First-principles data

| formula | space group | method | remark | result |
|---|---|---|---|---|
| AlMnLiO4 | Imma, no. 74 | r2SCAN+U | - | max. atomic moment 2.67 Bohr magnetons; μ0M 0.00 T; ferromagnetic stabilization energy relative to the lowest competing magnetic order -2 meV per magnetic atom |
| Al8Fe3 | C2/c, no. 15 | r²SCAN | - | max. atomic moment 0.97 Bohr magnetons; magnitude of the spin polarization at the Fermi level 0.0 % |
| CoAs | Pnma, no. 62 | r2SCAN+rVV10 | - | max. atomic moment 0.36 Bohr magnetons; μ0M 0.15 T; magnitude of the spin polarization at the Fermi level 49 %; ferromagnetic stabilization energy relative to the lowest competing magnetic order 11 meV per magnetic atom |
| ZrMnSn | P4/nmm | r²SCAN | - | max. atomic moment 3.85 Bohr magnetons; μ0M 0.67 T; magnitude of the spin polarization at the Fermi level 15 %; ferromagnetic stabilization energy relative to the lowest competing magnetic order 9 meV per magnetic atom |
| CuTiF6 | P4/mmm | r2SCAN+U | - | max. atomic moment 0.75 Bohr magnetons; μ0M 0.00 T; magnitude of the spin polarization at the Fermi level 0.0 %; ferromagnetic stabilization energy relative to the lowest competing magnetic order -83.9 meV per magnetic atom |
| Mo13Ba4O14N7 | Pmna, no. 53 | r²SCAN | the magnetic order is undecided | max. atomic moment 0.74 Bohr magnetons; μ0M 0.06 T; magnitude of the spin polarization at the Fermi level 24 % |
| Ni4KSe2 | Cmmm, no. 65 | GGA-PBE | - | max. atomic moment 0.47 Bohr magnetons; μ0M 0.00 T; magnitude of the spin polarization at the Fermi level 0.0 %; ferromagnetic stabilization energy relative to the lowest competing magnetic order 0.0 meV per magnetic atom |
| Hg2Ru4Zr3Np3 | P4/mmm, no. 123 | GGA-PBE | - | max. atomic moment 4.06 Bohr magnetons; μ0M 0.15 T; magnitude of the spin polarization at the Fermi level 24 %; ferromagnetic stabilization energy relative to the lowest competing magnetic order -23 meV per magnetic atom |